Simulation summary

Co11PbSi4 [Pm-3m, No. 221]
functional: DFT-LDA
remark: another spin order may be lower
total magnetic moment: 9.84 μB per formula unit

SrBiMn2O6 [I4mm, No. 107]
functional: r2SCAN+rVV10
total magnetic moment: 7.0 μB per formula unit

CaHgCl4 [P-1]
functional: r2SCAN+rVV10
total magnetic moment: 0.00 μB per formula unit

Cs2FeGe2O6 [C222_1, No. 20]
functional: r2SCAN meta-GGA
remark: another spin order may be lower
total magnetic moment: 4.00 μB per formula unit

La2HfO4 [Cmce, No. 64]
functional: r2SCAN meta-GGA
total magnetic moment: 0.00 μB per formula unit

LaMnNi4H7 [F-43m, No. 216]
functional: r2SCAN meta-GGA
total magnetic moment: 3.02 μB per formula unit

CaIn2S4 [Imma]
functional: r2SCAN meta-GGA
total magnetic moment: 0.00 μB per formula unit

Ti4Cr2AlSn [P-4m2, No. 115]
functional: r2SCAN meta-GGA
total magnetic moment: 0.89 μB per formula unit

MgCdF4 [I4_1/a, No. 88]
functional: r2SCAN meta-GGA
total magnetic moment: 0.00 μB per formula unit

Cs2MnO4 [Cmc2_1, No. 36]
functional: r2SCAN+U
remark: the magnetic order is undecided
total magnetic moment: 1.00 μB per formula unit

B35 FeGe
functional: HISS
remark: other calculations of this phase find no net moment
total magnetic moment: 2.69 μB per formula unit

UPd2Al3 [P6/mmm, No. 191]
functional: r2SCAN-L
remark: not the ground state
total magnetic moment: 2.51 μB per formula unit

Ba2OsO3N [Cmcm, No. 63]
functional: r2SCAN meta-GGA
total magnetic moment: 0.00 μB per formula unit

CsKCdO2 [C2/c]
functional: r2SCAN meta-GGA
total magnetic moment: 0.00 μB per formula unit

FeCo2Si2 [Pmma, No. 51]
functional: r2SCAN meta-GGA
remark: the magnetic order is undecided
total magnetic moment: 0.00 μB per formula unit

GaSbSe3 [R3m, No. 160]
functional: r2SCAN+rVV10
total magnetic moment: 0.00 μB per formula unit